DFT results

GdBi2O4F (space group R-3m) was studied in r2SCAN, where its total spin moment equals 0.00 μB per formula unit. Within r2SCAN, NaOsO3 (space group P21/m) is found to have a magnetic moment per formula unit of 0.00 μB.